Calculated properties

CrB-type YCo; DFT-PBEsol; volume of the conventional unit cell (Z = 4): 153.3 Å³
Ca4Ta6O19 (calcium tantalum oxide) (I23); DFT-r2SCAN; unit cell volume: 793.4 Å³; number of formula units Z: 2
ordered In0.6Ga0.4P0.4As0.6 (R3m); DFT-PBEsol; unit cell volume (hexagonal axes): 746.0 Å³; number of atoms in the cell: 30; volume per atom: 24.87 Å³
tantala (Cmmm); DFT-r2SCAN; volume of the unit cell: 193.0 Å³; number of atoms in the cell: 14; volume per atom: 13.79 Å³